Compound	Symmetry	Method	Result
hexagonal Nb₂Cr₃Si	P6₃/mmc	r2SCAN meta-GGA	average QTAIM atomic volume of Nb 14.5 Å3; average QTAIM atomic volume of Cr 12.3 Å3; average QTAIM atomic volume of Si 16.0 Å3
tetragonal Y₅CoRh₄	P4/mmm	r2SCAN meta-GGA	average QTAIM atomic volume of Y 14.8 Å3; average QTAIM atomic volume of Co 22.9 Å3; average QTAIM atomic volume of Rh 25.5 Å3
L12 NbRu₃	-	r2SCAN meta-GGA	average QTAIM atomic volume of Nb 11.9 Å3; average QTAIM atomic volume of Ru 15.4 Å3
Pt4B3	C2/c	r2SCAN meta-GGA	average QTAIM atomic volume of Pt 17.3 Å3; average QTAIM atomic volume of B 6.3 Å3
monoclinic VMnFe₄	P2/c	r2SCAN meta-GGA	average QTAIM atomic volume of V 10.7 Å3; average QTAIM atomic volume of Mn 11.8 Å3; average QTAIM atomic volume of Fe 12.8 Å3
rhombohedral LaBiO₃	R3c	r2SCAN meta-GGA	average QTAIM atomic volume of La 19.8 Å3; average QTAIM atomic volume of Bi 20.3 Å3; average QTAIM atomic volume of O 15.2 Å3
VCoGe	Pnma	r2SCAN meta-GGA	average QTAIM atomic volume of V 10.6 Å3; average QTAIM atomic volume of Co 12.5 Å3; average QTAIM atomic volume of Ge 15.8 Å3
Cu2Ga2TeSe3	C2	r2SCAN meta-GGA	average QTAIM atomic volume of Cu 15.7 Å3; average QTAIM atomic volume of Ga 15.7 Å3; average QTAIM atomic volume of Te 35.2 Å3; average QTAIM atomic volume of Se 29.0 Å3
tetragonal V₇Ni	I4/mmm	r2SCAN meta-GGA	average QTAIM atomic volume of V 12.4 Å3; average QTAIM atomic volume of Ni 15.8 Å3
Ca3Mg4	P63/m	r2SCAN meta-GGA	average QTAIM atomic volume of Ca 19.2 Å3; average QTAIM atomic volume of Mg 39.0 Å3
tetragonal Tl₃Mg₂F₇	I4/mmm	r2SCAN meta-GGA	average QTAIM atomic volume of Tl 26.1 Å3; average QTAIM atomic volume of Mg 4.5 Å3; average QTAIM atomic volume of F 13.6 Å3
tetragonal SrRh₂GeSi	P4/nmm	r2SCAN meta-GGA	average QTAIM atomic volume of Sr 16.7 Å3; average QTAIM atomic volume of Rh 20.9 Å3; average QTAIM atomic volume of Ge 16.9 Å3; average QTAIM atomic volume of Si 14.8 Å3
hexagonal LiCaPb	P6̄m2	r2SCAN meta-GGA	average QTAIM atomic volume of Li 4.2 Å3; average QTAIM atomic volume of Ca 16.3 Å3; average QTAIM atomic volume of Pb 56.9 Å3
tetragonal Mg₃Au₄Al	P4/mmm	r2SCAN meta-GGA	average QTAIM atomic volume of Mg 5.6 Å3; average QTAIM atomic volume of Au 27.9 Å3; average QTAIM atomic volume of Al 8.3 Å3
triclinic C₈H₁₀N₄O₂	P1̄	r2SCAN+rVV10	average QTAIM atomic volume of C 9.7 Å3; average QTAIM atomic volume of H 5.7 Å3; average QTAIM atomic volume of O 16.3 Å3; average QTAIM atomic volume of N 10.8 Å3
triclinic C₉H₁₀N₄O₂S	P1̄	r2SCAN+rVV10	average QTAIM atomic volume of C 9.4 Å3; average QTAIM atomic volume of H 5.0 Å3; average QTAIM atomic volume of O 16.4 Å3; average QTAIM atomic volume of N 12.3 Å3; average QTAIM atomic volume of S 30.1 Å3
Ca3Hg2	P4/mbm	r2SCAN meta-GGA	average QTAIM atomic volume of Ca 18.4 Å3; average QTAIM atomic volume of Hg 47.7 Å3
orthorhombic Cs₂RbSrBr₅	Immm	r2SCAN+rVV10	average QTAIM atomic volume of Cs 40.0 Å3; average QTAIM atomic volume of Rb 35.2 Å3; average QTAIM atomic volume of Sr 18.2 Å3; average QTAIM atomic volume of Br 46.4 Å3
orthorhombic CaIrIn₂	Pnma	r2SCAN meta-GGA	average QTAIM atomic volume of Ca 14.3 Å3; average QTAIM atomic volume of Ir 27.9 Å3; average QTAIM atomic volume of In 23.8 Å3
hexagonal Nb₅ZnSn₃	P6₃/mcm	r2SCAN meta-GGA	average QTAIM atomic volume of Nb 16.6 Å3; average QTAIM atomic volume of Zn 15.6 Å3; average QTAIM atomic volume of Sn 22.7 Å3
orthorhombic Pd₆Au₅S	Immm	r2SCAN meta-GGA	average QTAIM atomic volume of Pd 14.9 Å3; average QTAIM atomic volume of Au 17.9 Å3; average QTAIM atomic volume of S 13.4 Å3
orthorhombic HfCoIr	Imma	r2SCAN meta-GGA	average QTAIM atomic volume of Hf 13.3 Å3; average QTAIM atomic volume of Co 12.1 Å3; average QTAIM atomic volume of Ir 20.3 Å3
hexagonal Hf₉V₄S	P6₃/mmc	r2SCAN meta-GGA	average QTAIM atomic volume of Hf 20.0 Å3; average QTAIM atomic volume of V 16.3 Å3; average QTAIM atomic volume of S 20.9 Å3
monoclinic Pd₂SbTe₂	C2/m	r2SCAN meta-GGA	average QTAIM atomic volume of Pd 19.1 Å3; average QTAIM atomic volume of Sb 21.1 Å3; average QTAIM atomic volume of Te 28.3 Å3
Sc5Cu4Ga	P4/mmm	r2SCAN meta-GGA	average QTAIM atomic volume of Sc 11.7 Å3; average QTAIM atomic volume of Cu 22.4 Å3; average QTAIM atomic volume of Ga 25.0 Å3
W2Ir5Pd	Amm2	r2SCAN meta-GGA	average QTAIM atomic volume of W 12.3 Å3; average QTAIM atomic volume of Ir 15.6 Å3; average QTAIM atomic volume of Pd 13.5 Å3
monoclinic Sr₂ScZrO₆	C2/m	r2SCAN meta-GGA	average QTAIM atomic volume of Sr 16.8 Å3; average QTAIM atomic volume of Sc 8.1 Å3; average QTAIM atomic volume of Zr 9.8 Å3; average QTAIM atomic volume of O 14.5 Å3
tetragonal Hf₂NbPd	P4/mmm	r2SCAN meta-GGA	average QTAIM atomic volume of Hf 16.1 Å3; average QTAIM atomic volume of Nb 20.8 Å3; average QTAIM atomic volume of Pd 22.4 Å3
tetragonal Ca₂MgSn	P4/mmm	r2SCAN meta-GGA	average QTAIM atomic volume of Ca 16.2 Å3; average QTAIM atomic volume of Mg 28.9 Å3; average QTAIM atomic volume of Sn 52.2 Å3
orthorhombic Ba₂PN₃	Cmcm	r2SCAN meta-GGA	average QTAIM atomic volume of Ba 24.9 Å3; average QTAIM atomic volume of P 4.0 Å3; average QTAIM atomic volume of N 16.6 Å3
rhombohedral Ag₃Bi₃InSe₈	R3̄m	r2SCAN+rVV10	average QTAIM atomic volume of Ag 18.8 Å3; average QTAIM atomic volume of Bi 23.4 Å3; average QTAIM atomic volume of In 16.8 Å3; average QTAIM atomic volume of Se 28.8 Å3
tetragonal LiTlS₂	I4̄2d	r2SCAN meta-GGA	average QTAIM atomic volume of Li 3.6 Å3; average QTAIM atomic volume of Tl 24.3 Å3; average QTAIM atomic volume of S 33.6 Å3